With r²SCAN+U, we obtain for MnBaO$_{2}$Br in Cmcm a mean Ba on-site force constant of 91 N/m, a mean Mn on-site force constant of 350 N/m, a mean O on-site force constant of 198 N/m and a mean Br on-site force constant of 36 N/m.

Calculations on BaC$_{2}$S$_{2}$O$_{6}$F$_{6}$ in C2/c with r²SCAN+rVV10 yield a mean Ba on-site force constant of 87 N/m, a mean C on-site force constant of 765 N/m, a mean S on-site force constant of 1247 N/m, a mean O on-site force constant of 382 N/m and a mean F on-site force constant of 280 N/m.

Calculations on NaKSi$_{2}$O$_{5}$ in P2$_{1}$/c with r2SCAN yield a mean K on-site force constant of 36 N/m, a mean Na on-site force constant of 61 N/m, a mean Si on-site force constant of 764 N/m and a mean O on-site force constant of 340 N/m.

Calculations on Zr$_{2}$MgN in R$\bar{3}$m with r2SCAN yield a mean Mg on-site force constant of 60 N/m, a mean Zr on-site force constant of 186 N/m and a mean N on-site force constant of 172 N/m.

With r²SCAN+rVV10, we obtain for ZnErRbTe$_{3}$ in Cmcm a mean Rb on-site force constant of 25 N/m, a mean Er on-site force constant of 98 N/m, a mean Zn on-site force constant of 76 N/m and a mean Te on-site force constant of 88 N/m.

With r²SCAN+rVV10, we obtain for ReCl3 in R-3m a mean Re on-site force constant of 483 N/m and a mean Cl on-site force constant of 119 N/m.

With r2SCAN, we obtain for inverse spinel SnMg$_{2}$O$_{4}$ in Imma a mean Mg on-site force constant of 179 N/m, a mean Sn on-site force constant of 462 N/m and a mean O on-site force constant of 215 N/m.

With r2SCAN, we obtain for MgB$_{9}$N in R$\bar{3}$m a mean Mg on-site force constant of 76 N/m, a mean B on-site force constant of 391 N/m and a mean N on-site force constant of 498 N/m.

Calculations on Cs2NaMnF6 in C2/m with r²SCAN+U yield a mean Cs on-site force constant of 39 N/m, a mean Na on-site force constant of 64 N/m, a mean Mn on-site force constant of 406 N/m and a mean F on-site force constant of 88 N/m.

Calculations on IrVO5 in C2/c with r2SCAN yield a mean Ir on-site force constant of 645 N/m, a mean V on-site force constant of 678 N/m and a mean O on-site force constant of 252 N/m.

With r²SCAN+U, we obtain for SrZnNi(PO4)2 in P-1 a mean Sr on-site force constant of 101 N/m, a mean Zn on-site force constant of 173 N/m, a mean Ni on-site force constant of 201 N/m, a mean P on-site force constant of 992 N/m and a mean O on-site force constant of 335 N/m.

With r²SCAN+rVV10, we obtain for C8H8K2O8Zn in C2/c a mean K on-site force constant of 43 N/m, a mean Zn on-site force constant of 194 N/m, a mean H on-site force constant of 222 N/m, a mean C on-site force constant of 841 N/m and a mean O on-site force constant of 417 N/m.

With r²SCAN+rVV10, we obtain for C2H2CaO4 in P43212 a mean Ca on-site force constant of 129 N/m, a mean H on-site force constant of 215 N/m, a mean C on-site force constant of 932 N/m and a mean O on-site force constant of 422 N/m.

With r2SCAN, we obtain for keithconnite (Pd$_{20}$Te$_{7}$) a mean Pd on-site force constant of 82 N/m and a mean Te on-site force constant of 125 N/m.

Calculations on AuCsTe in Pmma with r²SCAN+rVV10 yield a mean Cs on-site force constant of 24 N/m, a mean Au on-site force constant of 95 N/m and a mean Te on-site force constant of 99 N/m.

Calculations on TlCsBr$_{4}$ in P2$_{1}$2$_{1}$2$_{1}$ with r²SCAN+rVV10 yield a mean Cs on-site force constant of 19 N/m, a mean Tl on-site force constant of 146 N/m and a mean Br on-site force constant of 55 N/m.